With r²SCAN, we obtain for Ti4As3 in I-43d, No. 220 an average Bader volume of Ti of 11.0 Å³ and an average Bader volume of As of 22.9 Å³.

With r²SCAN, we obtain for Mg3Pt in P6_3cm, No. 185 an average Bader volume of Mg of 7.2 Å³ and an average Bader volume of Pt of 53.5 Å³.